First-principles data

In3Al3AsP5 (Cm)
functional: r2SCAN
volume of the unit cell (24 atoms): 560.4 Å³

fluorite-type platinum dialuminide
functional: r2SCAN
unit cell volume (Z = 4): 205.3 Å³